compound, space group, case, method, Wad on MgO(001) (r2SCAN) [J/m2]
Zn₄CaLi₂, #139, "partner: MgO(001), face: (0 0 1)", r2SCAN, 0.44